Simulation summary

We ran HSE06 on monoclinic Bi₂O₃ (C2) and found that its magnetic moment is 0.00 μB per formula unit.
We ran r2SCAN on monoclinic In₅As₃S₃ (Cm) and found that its net moment is 0.00 μB/formula unit.
When orthorhombic Zr₂TiCu₂In₃ (Amm2) is calculated with BLYP, the magnetic moment is 0.42 μB/formula unit.
We ran r2SCAN on cubic Th₄Ir₃ (I4̄3d) and found that its magnetic moment is 0.00 μB per formula unit.
We ran r2SCAN on YTaFe4 (F-43m) and found that its total spin moment is 7.36 μB/formula unit.
When monoclinic Tm₅S₇ (C2/m) is calculated with r2SCAN (remark: 4f moments left out), the total magnetic moment per formula unit is 0.00 μB.
When monoclinic CsNaFe₂O₄ (P2₁) is calculated with PBE, the magnetic moment is 0.00 μB/formula unit.
When tetragonal NbFeZn₂ (P4/mmm) is calculated with BLYP (remark: another spin order may be lower), the total magnetic moment is 2.37 μB per formula unit.
We ran optB86b-vdW on orthorhombic LiGe₂N₃ (Cmc2₁) and found that its total magnetic moment is 0.00 μB per formula unit.
When tetragonal TiNb₄Si₂Sb (I4/mcm) is calculated with r2SCAN, the total magnetic moment per formula unit is 0.00 μB.
We ran PBE on tetragonal Mo₃P (I4̄2m) and found that its total magnetic moment is 0.00 μB/formula unit.
We ran r2SCAN+D4 on rhombohedral GeAsTe (R3m) and found that its net magnetic moment is 0.00 μB/formula unit.
We ran r2SCAN on monoclinic ScSbO₄ (P2/c) and found that its net magnetic moment is 0.00 μB per formula unit.
When trigonal Hg₄CdTe₅ (P3m1) is calculated with r2SCAN+rVV10, the total spin moment is 0.00 μB/formula unit.
We ran r2SCANh on NaAg15Al16Se8S24 (P1) and found that its net magnetic moment is 0.00 μB/formula unit.
We ran r2SCAN on monoclinic CuFe₂O₄ (C2/c) and found that its net magnetic moment is 1.00 μB/formula unit.
We ran r2SCAN on cubic MnNiRhIn (F4̄3m) and found that its magnetic moment is 5.0 μB/formula unit.
We ran r2SCAN on trigonal UZrPN₂ (P3m1) (remark: the magnetic order is undecided) and found that its total magnetic moment is 0.00 μB per formula unit.
We ran r2SCAN on Ni6GaSe2 (I4mm) and found that its total magnetization per formula unit is 0.27 Bohr magnetons.
We ran r2SCAN on orthorhombic Ti₂CuN (Cmcm) and found that its net magnetic moment is 0.00 μB per formula unit.
When orthorhombic Hf₃Ti₂Ta₇Au₃ (Cmmm) is calculated with PBEsol, the net magnetic moment is 0.00 μB/formula unit.
When hexagonal TiP (P6₃/mmc) is calculated with r2SCAN, the net moment is 0.00 μB/formula unit.
We ran r2SCAN+U on orthorhombic CsZnFeF₆ (Imma) and found that its total spin moment is 0.00 μB/formula unit.
We ran r2SCAN on trigonal Fe₉AlZn₂ (P3̄m1) (remark: another spin order may be lower) and found that its total spin moment is 22.73 μB per formula unit.